Crystal & Symmetry & Theory & Remark & Result \\
\hline
perovskite gadolinium scandate & - & SevenNet-l3i5 (machine-learned potential) & - & unit cell volume 256.0 Å³; number of formula units Z 4 \\
hexagonal CrIr & P-6m2, No. 187 & r2SCAN+rVV10 & - & unit cell volume 25.57 Å³; number of formula units Z 1 \\
tetragonal Zn2SnSiSb4 & I-4, No. 82 & PET-OMAD-S (machine-learned potential) & - & unit cell volume (16 atoms) 463.2 Å³ \\
InGa2AlSb2As2 & Amm2 & PBEsol+D3(BJ) & - & unit cell volume 419.7 Å³; number of formula units Z 2 \\
tetragonal PbFBr & P4/nmm, No. 129 & HSE06 & - & cell volume V (6 atoms) 139.2 Å³ \\
hexagonal Li2IrSi3 & P6_3/mmc, No. 194 & r2SCAN & - & cell volume 169.2 Å³; number of atoms in the cell 12 \\
rhombohedral ScRuAl2O6 & R3, No. 146 & PBEsol & - & unit cell volume (hexagonal axes) 293.6 Å³; number of formula units Z 3 \\
triclinic Hf2Se4BrCl3 & P1, No. 1 & PET-OMAD-S+D3(BJ) (machine-learned potential) & - & unit cell volume 233.9 Å³; number of formula units Z 1 \\
rhombohedral Hf4CrCN4 & R3m, No. 160 & SevenNet-l3i5 (machine-learned potential) & - & conventional cell volume (hexagonal axes, Z = 3) 340.9 Å³ \\
orthorhombic CaSi6 & Cmcm, No. 63 & LDA & - & unit cell volume (Z = 4) 501.4 Å³; volume per atom 17.91 Å³ \\
orthorhombic MnFeIrSn & Pmmm, No. 47 & LDA & doubtful & unit cell volume 55.12 Å³; number of atoms in the cell 4 \\
monoclinic In2Ga3As3N2 & C2, No. 5 & PBEsol & - & volume of the unit cell (Z = 2) 383.1 Å³; volume per atom 19.16 Å³ \\
monoclinic Ba4Cd2Sb3P & Cm, No. 8 & PBEsol & - & unit-cell volume (20 atoms) 696.9 Å³ \\
orthorhombic Cs2LiSb & Cmcm, No. 63 & r2SCAN & - & volume of the unit cell (Z = 4) 704.6 Å³ \\
triclinic LaMg2GaO5 & P-1, No. 2 & r2SCAN & - & unit cell volume (Z = 4) 407.9 Å³ \\
hexagonal TaSiC2 & P6_3mc, No. 186 & SevenNet-0 (machine-learned potential) & doubtful: it relaxed to a cell whose proportions differ from the given one's by over 8% & cell volume 96.10 Å³; number of formula units Z 2 \\
trigonal Ba2CdBr6 & P-31m, No. 162 & LDA & - & cell volume V (9 atoms) 297.6 Å³ \\
monoclinic Ba3Ag2In3 & C2/m, No. 12 & r2SCAN & - & conventional cell volume (Z = 2) 542.1 Å³ \\
monoclinic SnHfBr6 & C2/m, No. 12 & HSE06+D3 & doubtful: two programs disagree under rev-vdW-DF2 & unit cell volume 548.5 Å³; number of formula units Z 2; volume per atom 34.28 Å³ \\
cubic CsK3 & Fm-3m, No. 225 & WC & doubtful: the pseudopotential, basis or grid may have caused an error & volume of the unit cell 1087 Å³; number of formula units Z 4 \\
TaNbC2 & P-3m1 & MACE-MPA-0 (machine-learned potential) & - & unit cell volume 135.6 Å³; number of formula units Z 3 \\
trigonal MnPO3 & P-31m, No. 162 & r2SCAN+U & - & unit-cell volume (10 atoms) 123.1 Å³ \\
1T-PtS2 & P-3m1 & GFN1-xTB (tight binding) & doubtful: it relaxed to a cell whose proportions differ from the given one's by over 8% & volume of the unit cell 48.32 Å³; number of formula units Z 1 \\
monoclinic SiSn & Cc, No. 9 & LDA & - & unit cell volume (24 atoms) 611.2 Å³ \\